Computed values

| formula | symmetry | method | remark | result |
|---|---|---|---|---|
| BaO4Pu2 | Fd-3m | r2SCAN | - | total magnetic moment per formula unit 10.00 Bohr magnetons |
| As2Fe2K2O9 | P-1 | r2SCAN | - | total magnetic moment 0.00 μB per formula unit |
| Fe8GeSiY2 | Immm | MVS | another spin order may be lower | total spin moment 19.19 μB per formula unit |
| S2Sc4Si | Cmc21 | r2SCAN | - | magnetic moment per formula unit 0.00 μB |
| Co4Pt | I4/m | PBEsol | - | total spin moment 6.96 μB/formula unit |
| H2Pd2Pt | P-3m1 | r2SCAN | - | magnetic moment 0.00 μB per formula unit |
| YCr2SiP | I4mm | r2SCAN | not the ground state | total magnetic moment 4.77 μB/formula unit |
| Co3MnSn2Ti | R3m | r2SCAN | - | magnetic moment 0.00 μB per formula unit |
| CaMgPt | I4/mmm | PBEsol | - | net moment 0.00 μB/formula unit |
| CrGeSbO6 | P42nm | HSE06 | - | magnetic moment 0.00 μB/formula unit |
| Nd5Pt2Bi | I4/mcm | r2SCAN | 4f moments left out | net magnetic moment 0.36 μB per formula unit |
| Cl2HgKNO3 | P63/mmc | r2SCAN+rVV10 | - | net moment per formula unit 0.00 μB |